| crystal | symmetry | functional | total magnetic moment [μB/formula unit] |
|---|---|---|---|
| Bi2Pb2Ba | R-3m | r2SCAN | 0.00 |